DFT results

formula	symmetry	case	theory	tensile surface stress averaged over directions [N/m]
BeGeSb2	I-42d, #122	(110) face, top layer Sb, then BeGe	r2SCAN+rVV10	0.5
A15 triniobium germanide	-	(211) face, top layer Nb, then NbGe	r²SCAN	1.6
PdSrSb2	Cmcm, #63	(131) face, top layer Pd, then Sb	r2SCAN+rVV10	1.1
BaGaN	C2/m	(20-1) surface, ending in Ba over Ga	r²SCAN	0.1
Sr3Ga2P4	C2/c	(110) surface, ending in Sr over P	r²SCAN	0.5
Ta3Zr3N	Fd-3m, #227	(100) face, top layer half a layer of Ta2N2, then 2 Ta	r²SCAN	0.4
Co2B (dicobalt boride)	Fddd, #70	(111) face, top layer Co, then 2 Co	r²SCAN	2.0
Al3Mn	I4/mmm, #139	(112) face, top layer Al3Mn, then Al3Mn	r²SCAN	3.0
Mg8Pd2Zn	C2/m	(201) surface, ending in Mg over Mg and Mg	r²SCAN	1.5
InAsS3	Pnma, #62	(001) face, top layer S, then As	r2SCAN+rVV10	0.4
PdAsSe	P213, #198	(210) face, top layer As, then As and 2 Pd	r²SCAN	1.4
ordered Mg0.5Cd0.5Se	P-4m2, #115	(112) face, top layer MgCdSe2, then MgCdSe2	r2SCAN+rVV10	0.2
GaIrRuHf	F-43m, #216	(110) face, top layer GaIrRuHf, then GaIrRuHf	r²SCAN	4.3
Bi3Ba7O2	I4/mmm, #139	(103) face, top layer half a layer of Bi, then Ba	r2SCAN+rVV10	0.4
AuPS4	P-1, #2	(01-1) face, top layer S, then S and S	r2SCAN+rVV10	0.0
Ta2La3N6	I4/mmm, #139	(101) face, top layer half a layer of La, then N, La and N	r²SCAN	1.6